According to r²SCAN, AgO<sub>4</sub>VZn (I-4, No. 82) (remark: signs depend on the cell's orientation) has an ionic contribution to the clamped EO tensor element r<sub>13</sub> of 4.14 pm/V, an ionic contribution to the clamped EO tensor element r<sub>41</sub> of 0.89 pm/V, an ionic contribution to the clamped EO tensor element r<sub>63</sub> of 0.15 pm/V and an ionic contribution to the clamped EO tensor element r<sub>51</sub> of 1.70 pm/V.
At the HSE level, BrF<sub>2</sub>NaPb (P4mm, No. 99) shows a theoretical min. direct gap of 4.89 eV, a theoretical SOC-corrected band gap of 3.97 eV and a theoretical smallest same-k valence-to-conduction gap with SOC of 4.44 eV.
At the r²SCAN level, AlHfMg<sub>14</sub> (Amm2, No. 38) shows a plasma frequency of 4.07 eV, an rms Fermi velocity ⟨v_F²⟩^(1/2) of 5.51 ×10⁵ m/s, a ρ<sub>0</sub> × λ of 18.0 ×10⁻¹⁶ Ω m², a minimum plasma energy ħω_p of 3.55 eV, a max. plasma freq. of 4.33 eV and a ρλ along the most favorable axis of 16.4 ×10⁻¹⁶ Ω m².
According to r²SCAN, AgCuPt<sub>2</sub> (R3m, No. 160) has an optical reflectivity R at 450 nm of 56 %, an optical reflectivity R at 550 nm of 62 %, an optical reflectivity R at 633 nm of 65 % and an optical reflectivity R at 650 nm of 66 %.